| Formula | Space group | System | Functional | Remark | Result |
|---|---|---|---|---|---|
| CrFe | Cmme | - | r2SCAN | - | bulk modulus B0 216 GPa |
| Pd2Se3 | R-3m | at 2 GPa | rVV10 | - | V/N 19.8 Å3/atom |
| B4 zinc oxide | - | +1.8% shear strain between [1-100] and [11-20] | PBEsol | - | strain energy 0.469 meV atom⁻¹; shear stress 0.688 GPa |
| Na2CeNpCl8 | P-1 | - | r²SCAN+U | - | electron DOS effective mass 11 m₀; electron effective density of states (Nc) at 300 K 8.7e+20 per cm³; spacing of the two lowest conduction bands in the spin channel of the CBM 0.00 eV; spin splitting between the conduction band edges 0.86 eV; hole effective mass mh* 42 m₀; density of states effective mass of holes 11 m₀ |
| TiCo5Ga4 | P4/mmm | - | r2SCAN | - | main component Vzz of the EFG tensor at Ti 2.57 ×10²¹ V/m²; EFG asymmetry parameter η at the Ti site 0.00; magnitude of the Ti quadrupole coupling constant 15.3 MHz; highest Ti NQR frequency 3.29 MHz |
| Ba2MnO4 | I4/mmm | - | r²SCAN+U and HSE06 | - | vibrational frequency with the highest IR intensity 54 cm^-1; integrated IR intensity (strongest peak) 6783 km/mol; total intensity of the IR-active modes 10454 km/mol; wavenumber of the highest-lying longitudinal polar phonon 615 cm^-1 |
| HfMn | Fd-3m | - | PBEsol+DMFT at 600 K with a fixed double counting | - | share of the density of states projected onto magnetic ions at the poorer gap edge in dynamical mean-field theory (0 if there is no gap or a wide band sets it) 0.00 %; DMFT average long-lived local moment per Mn atom 1.41 Bohr magnetons |
| Bi12RuO20 | I23 | - | r²SCAN + SOC | - | VB spin splitting 4 meV; conduction-band spin splitting Δc 110 meV |
| Sr2PdAu3Sb4 | P-4m2 | 121Sb Mössbauer resonance | r²SCAN+rVV10 | - | site-averaged isomer shift δIS (rel. to InSb) -0.66 mm/s |
| SrPd5 | P6/mmm | - | PET-OMat-S (machine-learned potential) | without LO-TO splitting | top zone-centre optical mode 232 cm^-1 |
| Sn2NiF6 | P-3 | - | SevenNet-0 (machine-learned potential) | doubtful: it relaxed to a cell whose proportions differ from the given one's by over 8% | V/N 14.9 Å3/atom |
| KGa(SeO3)2 | Pnma | at 600 K | r2SCAN | - | lattice thermal conductivity κL 1.3 W/mK; lattice thermal conductivity without isotope scattering 1.3 W/mK; lattice thermal conductivity κL for 100 nm grains 1.2 W/mK; phonon thermal diffusivity 0.48 mm²/s; volumetric heat capacity at constant volume 2.60 MJ/(m³ K); mode-heat-capacity-weighted average anharmonic linewidth as a percentage of frequency 8.0 |
| BaPd3Hf4O12 | Im-3 | - | HSE06 | - | calculated min. direct gap 2.88 eV; calculated electronic band gap Eg with SOC included 2.85 eV |
| 2H delafossite copper gallium oxide | - | - | r2SCAN | - | electron band mass 0.50 m₀ |
| ThNi2Al3 | P6/mmm | - | r2SCAN | - | magnetic moment 0.00 Bohr magnetons per atom |
| boron carbide | Cm | Cl_C defect, site 2a at 0.57 0 0.92 | HSE06 | - | (+3/+2) defect level above the top of the valence band 0.72 eV; (+3/+2) defect level below the bottom of the conduction band 3.07 eV; (+2/+1) defect level above the top of the valence band 1.19 eV; (+2/+1) defect level below the bottom of the conduction band 2.60 eV; (+1/0) defect level above the top of the valence band 2.23 eV; (+1/0) defect level below the bottom of the conduction band 1.56 eV |
| PdRuF6 | R-3 | -1% biaxial strain in the (0001) plane | PBEsol+SOC | doubtful: a missing or small moment may come from starting with too little spin, or none | near-Fermi-level density of states (DOS, window half-width ≈ 0.2 eV) 1.007 states/eV per atom; largest atomic spin magnetic moment 1.017 Bohr magnetons; maximum absolute site-resolved orbital moment m_orb 0.017 Bohr magnetons |
| LaYPd2As2 | P-3m1 | - | HSE06 | - | calculated band-gap energy 0.00 eV |
| Na3Sc3USe8 | R-3m | - | HSE06 | - | calculated min. direct gap 2.12 eV |
| Hf2MnCo2Al5 | P4/mbm | - | r2SCAN | - | per-atom electron population of the occupied Hf(5d) states 3.1; occupied Hf 5d band centre relative to EF -2.56 eV; per-atom electron population of the occupied Mn(3d) states 5.7; occupied Mn 3d band centre relative to EF -2.88 eV; per-atom electron population of the occupied Co(3d) states 8.0; occupied Co 3d band centre relative to EF -1.89 eV |
| AlCrO2(OH)2 | Pm | - | r²SCAN+U | - | calculated min. direct gap 3.79 eV |
| SrCoSeO6 | C2 | - | r²SCAN+U | - | modulus of rigidity 58.7 GPa; tensile modulus 151 GPa; transverse contraction ratio 0.29; crystallographic density Dx 4.82 g/cm3; bulk modulus 114 GPa; AU 1.2 |
| vacancy-ordered double perovskite Tl2ZrCl6 | Fm-3m | - | r²SCAN+rVV10 | - | calculated direct gap Eg,dir with spin-orbit coupling included 3.79 eV |
| SrS2 | I4/mcm | interstitial H | r²SCAN with HSE06 band edges | - | E_ZPL (electron capture, initial charge 0) 1.72 eV; Franck-Condon shift dFC for capture of an electron by a center of charge 0 0.45 eV; average phonon energy for electron capture in charge state 0 30 meV; lower bound on the electron–phonon coupling strength (Huang–Rhys S) for electron capture at defect charge 0 15.1; classical barrier for electron capture by multiphonon emission at a center of charge 0 0.90 eV; Eem (radiative e⁻ capture, initial charge 0) 1.27 eV |
| CaAuF5 | P-1 | +0.5% biaxial strain in the (001) plane | r2SCAN | - | unit cell dimension a 4.311 Å; lattice parameter c 5.941 Å; crystallographic density Dx 4.615 g/cm3; nearest-neighbor distance averaged over all atoms 1.993 Å; smallest first-neighbour distance of fluorine 1.924 Å; d_max from F to its first coordination shell 2.156 Å |
| Sc2MgSi2(110) slab | P4/mbm | half a plane of Mg termination above Sc | r2SCAN | - | surface energy σ 1.55 J/m2 |
| K5AgO2S | P4/mmm | N on O's site, in the growth that favours it most | r²SCAN+rVV10 with HSE06 band edges | - | ΔHf (EF = E_VBM + Eg/2) 2.99 eV |
| Cu2MgO4 | I4_1/amd | - | Boltzmann equation in the hybrid HSE06 | - | relative coherence contribution to the lattice thermal conductivity at 300 K (BTE, HSE06) 2.22 %; lattice thermal conductivity anisotropy ratio κ_max/κ_min at 300 K (BTE, HSE06) 7.28; lattice thermal conductivity along the least conductive direction at 300 K (BTE, HSE06) 6.53 W/mK; mean relative phonon linewidth at 300 K (BTE, HSE06) 0.86 %; average lattice thermal conductivity at 300 K (HSE06) 33.85 W/mK |
| Fe3GaO6 | P-1 | - | HSE06 | - | heat of formation -1.79 eV per atom |
| BaAu2GeSe2S2 | C2 | - | r²SCAN and r²SCAN+rVV10 | signs depend on the cell's orientation | Pockels coefficient r61 -4.15 pm/V; Pockels coefficient r43 3.75 pm/V; Pockels coefficient r12 -3.71 pm/V; Pockels coefficient r63 3.41 pm/V; Pockels coefficient r32 1.57 pm/V; Pockels coefficient r52 1.24 pm/V |
| MgIrGe | Pnma | - | r2SCAN | - | modulus of rigidity 49.9 GPa; tensile modulus 134 GPa; transverse contraction ratio 0.34; crystallographic density Dx 9.80 g/cm3; bulk modulus 141 GPa; AU 0.68 |
| ordered Ni3Ga0.5Al0.5 | P4/mmm | - | r2SCAN | metallic, and in good metals electrons carry most of the heat | Pugh's ductility index (B/G) 2.11; longitudinal sound velocity vL 6.26 km/s; transverse sound velocity 3.38 km/s; Debye velocity 3.77 km/s; Debye temperature (ΘD) 504 K; minimum lattice thermal conductivity κ_min 1.5 W/mK |